At the HSE06 level, Nb2Os3Sn2 (space group No. 160) shows a computed bandgap of 0.7 eV.

According to HSE06, Na2BaSiS4 (space group No. 121) has a computed bandgap of 4.0 eV.

At the HSE06@PBE level, beta-Si3N4 (space group P63/m) (-2.4% uniaxial strain along [0001], other dimensions held) shows a computed bandgap of 6.0 eV. Measurements on unstrained Si3N4 (amorphous) find a band gap of 5.0 eV (298 K).

At the r2SCAN level, Gd2Ir3Al9 (space group No. 63) shows a computed bandgap of 0.0 eV.